First-principles data

Within DFT (r2SCAN), rhombohedral barium rhodium sulfide Ba6Rh2S (R-3) is found to have an electrons outside the atoms per formula unit of 0.33. Within r2SCAN+rVV10, Er5Sb3 (Pnma) is found to have an electrons outside the atoms per formula unit of 0.13. orthorhombic Sr-Ga-Bi compound Sr6Ga2Bi (Immm) was studied in DFT (r2SCAN), where its electrons outside the atoms per formula unit equals 0.57. LaYC (C2/m) was studied in r2SCAN+rVV10, where its electrons outside the atoms per formula unit equals 0.05.